Simulation summary

r2SCAN meta-GGA run on Al4Fe9La (space group I4/mcm) finished: resistivity times mean free path along worst axis = 24.3 ×10⁻¹⁶ Ω m², spin polarisation of current = 68 %